Simulation summary

[r2SCAN+D3(BJ)] monoclinic Bi4SrBaO8 in Cm, no. 8: V/N = 18.5 Å3/atom
[r2SCAN+rVV10] RbTl2Cu2Br7 in R32: V/N = 34.6 Å3/atom
[r2SCAN+U] Sn0.5Mo0.5O2 in P4_2/mnm, no. 136, statistically disordered mixed crystal: V/N = 11.9 Å3/atom
[r2SCAN meta-GGA] Ag3NbS4 in P-43m: V/N = 27.7 Å3/atom